Al4SnO7 [Pmn21], (100) surface, ending in half a plane of SnO over AlO, from the bulk band edges; DFT-r2SCAN; conduction band minimum below the vacuum level: 2.36 eV
SrO2 (1 1 0) [I4/mmm], terminated by SrO2 over SrO2, from the bulk band edges; DFT-HSE06; conduction band minimum below the vacuum level: -0.19 eV
BeAs2 (1 1 -1) [C2/c], terminated by Be3As3 over 4 As, from the bulk band edges; DFT-r2SCAN; conduction band minimum below the vacuum level: 4.20 eV
MnCa2I6, neutral antisite Mn on the Ca sublattice in a sheet, calculated in a cell of 36 atoms; HISS; conduction band minimum below the vacuum level: 2.67 eV
Co(C4H6N8)(N3)2 [P-1], (001) surface, ending in N over N, N and Co, from the bulk band edges; DFT-HSE06; conduction band minimum below the vacuum level: 3.74 eV
beta-ZnP2 (0 0 1) [P2_1/c], terminated by P over P and ZnP, from the bulk band edges; DFT-r2SCAN; conduction band minimum below the vacuum level: 4.27 eV
AlGdO3 (11-20) [R-3c], terminated by 2 O over O, from the bulk band edges; DFT-HSE06; conduction band minimum below the vacuum level: 1.19 eV
half-Heusler BiCoZr (1 1 1), terminated by Bi over Co, from the bulk band edges; DFT-r2SCAN; conduction band minimum below the vacuum level: 3.70 eV
SnCuScS3 (1 1 0) [Cmc2_1], 10.8 Å thick film; HSE12; conduction band minimum below the vacuum level: 3.29 eV
Nd2NCl3 (1 1 0) [Pbcn], terminated by a half layer of Cl over Cl, from the bulk band edges; DFT-HSE06 (remark: 4f levels left out); conduction band minimum below the vacuum level: 2.32 eV
AlGa2As3 (1 0 0) [C2], 18.0 Å thick film; vdW-DF3-opt2; conduction band minimum below the vacuum level: 4.25 eV
β-V2Mn2O7 (1 1 0), terminated by O over O and Mn, from the bulk band edges; DFT-HSE06; conduction band minimum below the vacuum level: 4.51 eV; vs experiment: V2Mn2O7 (phase not stated): surface electron affinity 3.9 eV (film, n-type, undoped, UPS and optical gap)
MgLi2Br4 (0 1 0) [Cmmm], terminated by MgBr2 over Br, from the bulk band edges; DFT-r2SCAN; conduction band minimum below the vacuum level: 1.75 eV
SnBaO3 (11-20) [R-3], 8.5 Å thick film; DFT-r2SCAN; conduction band minimum below the vacuum level: 2.75 eV; vs experiment: SnBaO3 (Pm-3m): surface electron affinity 3.91 eV
FeBa3N3 (10-10) [P6_3/m], terminated by Ba over N, from the bulk band edges; DFT-r2SCAN; conduction band minimum below the vacuum level: 1.72 eV
MnSrCs2Br6 (10-10) [P-3m1], 13.3 Å thick film; r2SCAN+rVV10; conduction band minimum below the vacuum level: 2.32 eV
WYN3 (1 1 -1) [C2/c], terminated by W over YN, from the bulk band edges; DFT-r2SCAN; conduction band minimum below the vacuum level: 0.93 eV
BaSe3 (0 0 1) [P-42_1m], terminated by 2 Se over Se, from the bulk band edges; DFT-HSE06; conduction band minimum below the vacuum level: 4.49 eV
Sc2Se3 (1 0 -1) [C2/m], terminated by Sc2Se3 over Sc2Se3, from the bulk band edges; DFT-HSE06; conduction band minimum below the vacuum level: 4.28 eV
Mn3Zn3O8 (1 1 -1) [C2/m], terminated by a half layer of Zn over 2 O, from the bulk band edges; DFT-HSE06; conduction band minimum below the vacuum level: 4.21 eV
FeNaK2O3 (1 1 1) [Cmme], terminated by KNa over O, from the bulk band edges; DFT-HSE06; conduction band minimum below the vacuum level: 0.08 eV
CoVO4 [C2/m], (100) surface, 11.0 Å film; DFT (LDA); conduction band minimum below the vacuum level: 7.63 eV
half-Heusler BiNiY (1 0 0), terminated by a half layer of Ni over YBi, from the bulk band edges; DFT-HSE06; conduction band minimum below the vacuum level: 3.30 eV
SiSe [Cmc2_1], 2D slab, 1 layer thick; vdW-DF-cx; conduction band minimum below the vacuum level: 4.00 eV